Computed values

| Crystal | Symmetry | System | Theory | Maximum local spin moment [μ_B] |
|---|---|---|---|---|
| CrI2 | Cmc21 | sheet, 4 layers | PBE+U | 3.808 |